Calculated properties

r²SCAN predicts that LaCo2In5 (space group Immm) has a states at the Fermi level of 0.47 per eV per atom. r²SCAN gives Sc3Ni8Cu (space group R3m, No. 160) a states at the Fermi level of 0.72 per eV per atom. r²SCAN gives LaSc4 (space group I4/m, No. 87) a states at the Fermi level of 1.52 per eV per atom. r²SCAN gives Ba3Ag4Al4 (space group Cmcm, No. 63) a states at the Fermi level of 0.37 per eV per atom. r²SCAN predicts that LiPd4P2 (space group Cmmm, No. 65) has a states at the Fermi level of 0.32 per eV per atom. r²SCAN predicts that KRhPu2S4 (space group Cmcm, No. 63) has a states at the Fermi level of 0.84 per eV per atom. r²SCAN predicts that Y6ZnS5 (space group C2/m) has a states at the Fermi level of 0.32 per eV per atom. r²SCAN predicts that Mg2InGe (space group P21/m, No. 11) has a states at the Fermi level of 0.26 per eV per atom. r²SCAN predicts that Y3FeIn2Al3 (space group P-62m, No. 189) has a states at the Fermi level of 0.28 per eV per atom. r²SCAN predicts that Sc4Pt3Cu (space group Pm) has a states at the Fermi level of 0.59 per eV per atom. r²SCAN predicts that LiSnRuO4 (space group Imma, No. 74) has a states at the Fermi level of 0.27 per eV per atom. r²SCAN gives BaNb7O9 (space group P4/mmm) a states at the Fermi level of 0.21 per eV per atom. r²SCAN gives V3Rh4Ga (space group P21, No. 4) a states at the Fermi level of 0.47 per eV per atom. r²SCAN predicts that Sr3Mg6In5 (space group Immm, No. 71) has a states at the Fermi level of 0.50 per eV per atom. r²SCAN gives ordered SrPt2In0.5Al1.5 (space group P-4m2, No. 115) a states at the Fermi level of 0.45 per eV per atom. r²SCAN gives ordered PdGe0.5Si0.5 (space group Pmn21, No. 31) a states at the Fermi level of 0.25 per eV per atom. r²SCAN predicts that Ba2Pd6ZnGe (space group C2/m, No. 12) has a states at the Fermi level of 0.29 per eV per atom. r²SCAN predicts that Mn2BiTe (space group P-6m2, No. 187) has a states at the Fermi level of 0.26 per eV per atom. r²SCAN gives Ti2CN (space group P4/mmm, No. 123) a states at the Fermi level of 0.31 per eV per atom. r²SCAN predicts that Y3TaRu4 (space group P4/mmm, No. 123) has a states at the Fermi level of 0.35 per eV per atom. r²SCAN gives Nb13Pt3 (space group Amm2) a states at the Fermi level of 0.83 per eV per atom. r²SCAN gives Zr5Sb (space group C2/m, No. 12) a states at the Fermi level of 0.97 per eV per atom. r2SCAN+rVV10 gives ordered Tl3Te1.5S0.5 (space group C2/m, No. 12) a states at the Fermi level of 0.030 per eV per atom. r²SCAN gives Y4RuGa (space group C2/c, No. 15) a states at the Fermi level of 0.84 per eV per atom. r²SCAN predicts that Dy3Cu4Ge4 (space group Immm, No. 71) has a states at the Fermi level of 0.19 per eV per atom. r²SCAN predicts that Zr3InCN (space group P-3m1, No. 164) has a states at the Fermi level of 0.42 per eV per atom. r²SCAN predicts that Hf2Ni2Ir2ZnAl (space group P-4m2, No. 115) has a states at the Fermi level of 0.46 per eV per atom. r²SCAN predicts that Y2Au3Al4Sn (space group P-4m2) has a states at the Fermi level of 0.30 per eV per atom. r²SCAN gives NiAuZn4 (space group C2/m, No. 12) a states at the Fermi level of 0.32 per eV per atom. r²SCAN predicts that ordered VW0.5Mo1.5 (space group Cmmm, No. 65) has a states at the Fermi level of 0.48 per eV per atom. r²SCAN gives beta-Ag2Te (space group P21/c, No. 14) a states at the Fermi level of 0.013 per eV per atom. r²SCAN predicts that La2Cu2Al (space group C2/c, No. 15) has a states at the Fermi level of 0.67 per eV per atom.